First-principles data

Crystal	Symmetry	Method	Result
RuTaO₄	Cmmm, orthorhombic	GGA-PBEsol	total spin moment 0.26 μB per formula unit
sodium thallide	Cmcm, orthorhombic	r2SCAN+rVV10	magnetic moment 0.00 μB per formula unit